Fe$_7$Pd$_9$ in I4/mmm | DFT (PBEsol) (remark: not the ground state) | unit cell volume 429.5 Å³ | number of formula units Z 2